We ran PET-MAD-S 1.6 (machine-learned potential) on SrCuGe2 (Cmcm) and found that its volume of the conventional unit cell is 330.0 Å³ and its number of formula units Z is 4.